Computed values

crystal & symmetry & system & functional & remark & result \\
\hline
LiPtAl2 & Fm-3m & (111) surface & GGA-PBEsol & - & work function 3.38 eV \\
BiInS2 & P3m1 & - & r2SCAN+rVV10 & elastically unstable & elastic constant (C11) 96.0 GPa; elastic constant (C12) 38.3 GPa; elastic constant (C13) 12.4 GPa; elastic constant (C33) 102 GPa; elastic constant (C44) -6.9 GPa; elastic constant (C14) 0.8 GPa \\
CoIrAsO6 & P-31c & - & r2SCAN+U & - & rms displacement at 298 K (O, c) 0.074 Å; rms displacement at 298 K (O, perpendicular to c) 0.071 Å \\
Tm3Al2 & P42/mnm & (101) surface, ending in Al over Tm & r²SCAN & - & tensile surface stress averaged over directions 0.5 N/m \\
La4SiSb2 & I-42d & - & r2SCAN+rVV10 & - & electrons per atom (filled shells, La 5d) 2.1; band centre from the Fermi level (filled shells, La 5d) -2.08 eV; electrons per atom (filled shells, La 4f) 0.1; band centre from the Fermi level (filled shells, La 4f) -1.57 eV; electrons per atom (filled shells, Si 3p) 3.0; band centre from the Fermi level (filled shells, Si 3p) -1.56 eV \\
Cs2MgI4 & I4/mmm & - & PET-OMAD-S (machine-learned potential) & - & formation energy -1.48 eV per atom \\
Cu4(NH3)(CN2)2 & P6_3mc & - & HSE06 & - & computed least direct gap 3.14 eV; computed band gap with spin-orbit coupling 3.06 eV \\
AgCuHgSnS4 & I-4 & - & HSE06 & - & computed band gap 0.74 eV \\
CsNaInBi & R3m & - & r2SCAN+D4 & - & hole mass (harmonic mean over directions) 0.392 m_e \\
Cu(VO)2(PO4)2 & P2_1/c & - & r2SCAN+U & - & nearest neighbours (P–O) 1.52 Å; nearest neighbours (V–O) 1.65 Å; nearest neighbours (Cu–O) 1.94 Å \\
NbV6W2 & P-1 & - & r²SCAN & - & resistivity times mean free path along worst axis 16.6 ×10⁻¹⁶ Ω m² \\
Te2SO7 & Pmn2_1 & electrons as charge carriers & HSE06+SOC & - & Seebeck coefficient at 900 K (doping 1e+18 per cm³) -758 μV/K; Seebeck coefficient at 900 K (doping 1e+19 per cm³) -560 μV/K; Seebeck coefficient at 900 K (doping 1e+20 per cm³) -363 μV/K; Seebeck coefficient at 900 K (doping 1e+21 per cm³) -174 μV/K \\
Mg3Sn2O7 & Cmc2_1 & - & r²SCAN & - & powder d 0.68 pm/V; largest d with pump and harmonic polarised alike 1.57 pm/V; Miller ratio 0.038 pm/V \\
cubic BAs & F-43m & arsenic-carbon pair (As(B)–C(As)) & HSE06 & As_B–C_As can rearrange into a lower defect; shallow levels aren't counted & lowest stable charge -1 e \\
Na4ZnPd3O8 & C2/m & - & r²SCAN & - & mean Bader charge (Na) 0.87 e; mean Bader charge (Zn) 1.27 e; mean Bader charge (Pd) 1.25 e; mean Bader charge (O) -1.06 e \\
Co3Ni4Al7 & P4mm & - & PET-OMat-S (machine-learned potential) & - & shear modulus (Hill average) 76.89 GPa; Young's modulus (Hill average) 199.5 GPa; elastic constant C11 219.7 GPa; elastic constant C12 129.7 GPa; elastic constant C13 143.5 GPa; elastic constant C33 201.7 GPa \\